First-principles data

r²SCAN+U run on W3O8 (Pbam) finished: DOS(EF) = 0.068 per eV per atom